At the r2SCAN + SOC level, CdIn4P4Se (R3m) shows a spin-orbit-induced spin splitting in the valence band of 0.00 meV and a conduction-band spin splitting of 0.00 meV.
According to r2SCAN+rVV10, TaMoS₄ (Pm, monoclinic) has an EFG tensor eigenvalue Vzz for Ta of -17.0 ×10²¹ V/m², a Ta quadrupolar asymmetry parameter ηQ of 0.00, a magnitude of the Ta quadrupole coupling constant of 1304 MHz, a highest Ta NQR frequency of 279 MHz, an EFG tensor eigenvalue Vzz for Mo of -6.54 ×10²¹ V/m² and a Mo quadrupolar asymmetry parameter ηQ of 0.10.
At the r²SCAN level, Sr₁₃Al₆Ge₈O (C2/m, monoclinic) shows a density of states at the Fermi level of 0.23 per eV per atom.
At the HSE level, Ca₂PN₃ (Cmce, orthorhombic) shows a calculated band gap Eg of 3.90 eV.